Computed values

Q: What does r²SCAN+rVV10 give for LiAgP<sub>2</sub>S<sub>6</sub> (space group #12)?
A: The modulus of elasticity in shear is 9 GPa and the Young's modulus E is 25 GPa.

Task: estimate the r²SCAN result for CuAlGeSe<sub>4</sub> (space group #82).
Answer: modulus of elasticity in shear 28.1 GPa, Young's modulus E 69.8 GPa, Poisson ratio 0.24, mass density 4.85 g/cm^3, bulk modulus 45.2 GPa and Ranganathan–Ostoja-Starzewski anisotropy index 0.73
Measurements on CuAlGeSe4 (tetragonal) find a density of 4.76 g/cm³ (calculated from lattice parameters, X-ray).

Q: What does r²SCAN give for La<sub>2</sub>Rh<sub>4</sub>AlGe<sub>3</sub> (space group #115)?
A: The modulus of elasticity in shear is 37.1 GPa, the Young's modulus E is 102 GPa, the Poisson ratio is 0.38, the mass density is 8.35 g/cm^3, the bulk modulus is 137 GPa and the Ranganathan–Ostoja-Starzewski anisotropy index is 0.37.

Task: estimate the r²SCAN result for BaW<sub>24</sub>Al<sub>4</sub>Ge<sub>2</sub>B<sub>24</sub> (space group #111).
Answer: modulus of elasticity in shear 128 GPa and Young's modulus E 315 GPa

Q: What does r²SCAN give for YAgO2 (space group P63/mmc)?
A: The modulus of elasticity in shear is 30.5 GPa, the Young's modulus E is 84.2 GPa, the Poisson ratio is 0.38, the mass density is 5.76 g/cm^3, the bulk modulus is 113 GPa and the Ranganathan–Ostoja-Starzewski anisotropy index is 6.2.

Task: estimate the r²SCAN result for LaPtAlO<sub>6</sub> (space group #149).
Answer: modulus of elasticity in shear 52.6 GPa, Young's modulus E 141 GPa, Poisson ratio 0.34, mass density 6.50 g/cm^3, bulk modulus 146 GPa and Ranganathan–Ostoja-Starzewski anisotropy index 0.97

Task: estimate the r²SCAN result for BiHfNbO<sub>6</sub> (space group #102).
Answer: modulus of elasticity in shear 77.0 GPa, Young's modulus E 203 GPa, Poisson ratio 0.32, mass density 7.89 g/cm^3, bulk modulus 184 GPa and Ranganathan–Ostoja-Starzewski anisotropy index 2.0

Task: estimate the r²SCAN result for L12 VCo<sub>3</sub>.
Answer: modulus of elasticity in shear 114 GPa and Young's modulus E 293 GPa

Task: estimate the r²SCAN result for ErSi (space group Cmcm).
Answer: modulus of elasticity in shear 72 GPa and Young's modulus E 175 GPa

Q: What does r²SCAN give for Cu<sub>3</sub>Se<sub>2</sub>S (space group #63)?
A: The modulus of elasticity in shear is 23.6 GPa, the Young's modulus E is 64.3 GPa, the Poisson ratio is 0.36, the mass density is 5.69 g/cm^3, the bulk modulus is 76.5 GPa and the Ranganathan–Ostoja-Starzewski anisotropy index is 1.3.

Q: What does PBEsol give for ordered W<sub>0.5</sub>Mo<sub>0.5</sub>Fe (space group #160)?
A: The modulus of elasticity in shear is 136 GPa and the Young's modulus E is 353 GPa.

Q: What does r²SCAN+U give for AgFe(SO4)2 (space group C2/m)?
A: The modulus of elasticity in shear is 24.9 GPa, the Young's modulus E is 63.7 GPa, the Poisson ratio is 0.28, the mass density is 3.86 g/cm^3, the bulk modulus is 33.3 GPa and the Ranganathan–Ostoja-Starzewski anisotropy index is 3.0.

Q: What does r²SCAN give for Y<sub>12</sub>Co<sub>6</sub>Pb (space group #204)?
A: The modulus of elasticity in shear is 34.7 GPa, the Young's modulus E is 85.9 GPa, the Poisson ratio is 0.24, the mass density is 5.84 g/cm^3, the bulk modulus is 54.7 GPa and the Ranganathan–Ostoja-Starzewski anisotropy index is 0.00.

Q: What does r²SCAN give for Ca<sub>5</sub>Zn<sub>6</sub> (space group #65)?
A: The modulus of elasticity in shear is 14 GPa and the Young's modulus E is 38 GPa.

Q: What does r²SCAN give for Nb2Ni3Rh3 (space group Pmmm)?
A: The modulus of elasticity in shear is 119 GPa, the Young's modulus E is 309 GPa, the Poisson ratio is 0.29, the mass density is 10.4 g/cm^3, the bulk modulus is 249 GPa and the Ranganathan–Ostoja-Starzewski anisotropy index is 0.36.

Task: estimate the r²SCAN result for SrBi<sub>2</sub>IrO<sub>6</sub> (space group #14).
Answer: modulus of elasticity in shear 41.9 GPa, Young's modulus E 107 GPa, Poisson ratio 0.27, mass density 8.90 g/cm^3, bulk modulus 75.3 GPa and Ranganathan–Ostoja-Starzewski anisotropy index 0.56

Q: What does r²SCAN give for tetragonal YC2 (space group I4/mmm)?
A: The modulus of elasticity in shear is 46.9 GPa, the Young's modulus E is 124 GPa, the Poisson ratio is 0.33, the mass density is 4.49 g/cm^3, the bulk modulus is 114 GPa and the Ranganathan–Ostoja-Starzewski anisotropy index is 9.6.
In the lab, YC2 (I4/mmm) shows a density of 4.528 g/cm³ (CaC2 type).

Task: estimate the r²SCAN result for Ag<sub>3</sub>ZnAl<sub>2</sub> (space group #59).
Answer: modulus of elasticity in shear 41.1 GPa, Young's modulus E 109 GPa, Poisson ratio 0.32, mass density 7.62 g/cm^3, bulk modulus 104 GPa and Ranganathan–Ostoja-Starzewski anisotropy index 0.27

Q: What does r²SCAN give for fluorite-type BaF<sub>2</sub>?
A: The modulus of elasticity in shear is 26 GPa and the Young's modulus E is 67 GPa.
In experiments on it, the shear modulus is 25.2 GPa and the Young's modulus is 65.8 GPa.

Task: estimate the r²SCAN result for Os<sub>2</sub>Ir<sub>3</sub>Pd<sub>2</sub> (space group #166).
Answer: modulus of elasticity in shear 154 GPa and Young's modulus E 397 GPa

Q: What does r²SCAN give for Mn2Pd7Sn3 (space group I4/mmm)?
A: The modulus of elasticity in shear is 32 GPa and the Young's modulus E is 89 GPa.

Q: What does r²SCAN give for SrGa2O4 (space group P21)?
A: The modulus of elasticity in shear is 38.8 GPa, the Young's modulus E is 99.0 GPa, the Poisson ratio is 0.27, the mass density is 4.78 g/cm^3, the bulk modulus is 71.0 GPa and the Ranganathan–Ostoja-Starzewski anisotropy index is 0.30.

Q: What does r²SCAN give for Ta<sub>11</sub>Ru (space group #71)?
A: The modulus of elasticity in shear is 70.9 GPa, the Young's modulus E is 191 GPa, the Poisson ratio is 0.35, the mass density is 16.5 g/cm^3, the bulk modulus is 213 GPa and the Ranganathan–Ostoja-Starzewski anisotropy index is 0.02.

Task: estimate the r²SCAN result for ordered ZrGe<sub>0.5</sub>Si<sub>0.5</sub> (space group #11).
Answer: modulus of elasticity in shear 86.3 GPa, Young's modulus E 215 GPa, Poisson ratio 0.25, mass density 6.47 g/cm^3, bulk modulus 141 GPa and Ranganathan–Ostoja-Starzewski anisotropy index 0.74